Crystal & Symmetry & Method & Remark & Result \\
\hline
TaNbO5 & P4/nmm & GGA-PBEsol & - & conventional cell volume 197.0 Å³; number of formula units Z 2 \\
ZnPt$_{2}$Hf & #59 & r²SCAN & - & cell volume 127.7 Å³; number of formula units Z 2 \\
LaZnSbS & P4/nmm & r²SCAN & - & cell volume 204.9 Å³; number of formula units Z 2 \\
Al$_{3}$Cu$_{2}$PdZr$_{2}$Sc & #38 & AM05 & - & unit cell volume (Z = 2) 299.2 Å³; volume per atom 16.62 Å³ \\
Fe$_{3}$MnP$_{2}$ & #6 & GGA-PBE & - & unit-cell volume (18 atoms) 203.2 Å³ \\
Pd$_{2}$La$_{2}$O$_{7}$ & #227 & PET-MAD-S 1.6 (machine-learned potential) & - & volume of the conventional unit cell (Z = 8) 1159 Å³; volume per atom 13.17 Å³ \\
KCuFe2O4 & P21 & r²SCAN & - & unit cell volume 247.4 Å³; number of atoms in the cell 16 \\
ZnCdSbAs & #29 & r²SCAN & - & unit-cell volume 384.0 Å³; number of atoms in the cell 16 \\
NaCl-type RbBr & - & vdW-DF3-opt2 & - & cell volume V (Z = 4) 319.2 Å³ \\
Ag$_{5}$Pd$_{5}$Mg$_{2}$ & #12 & EAM (force field) & doubtful: it relaxed to a cell whose proportions differ from the given one's by over 8% & unit cell volume (Z = 2) 401.2 Å³; volume per atom 16.72 Å³ \\
C$_{2}$MnO$_{5}$ & No. 5 & GGA-PBE & - & unit cell volume 278.1 Å³; number of atoms in the cell 16 \\
PtCuPd$_{4}$Fe$_{2}$ & #65 & EAM (force field) & - & volume of the conventional unit cell 217.4 Å³; number of atoms in the cell 16; volume per atom 13.58 Å³ \\
GeSi3O8 & Cmmm & GGA-PBE & - & volume of the conventional unit cell (24 atoms) 202.8 Å³ \\
ordered ZnS$_{0.6}$Te$_{0.4}$ & #160 & Stillinger-Weber (force field) & - & unit cell volume (hexagonal axes) 699.8 Å³; number of atoms in the cell 30 \\
BiCs$_{2}$F$_{6}$ & #225 & PET-MAD-S 1.6 (machine-learned potential) & - & volume of the unit cell (Z = 4) 811.7 Å³ \\
CuSi$_{8}$As$_{8}$S$_{7}$ & #1 & r²SCAN+rVV10 & - & conventional cell volume (Z = 1) 530.4 Å³ \\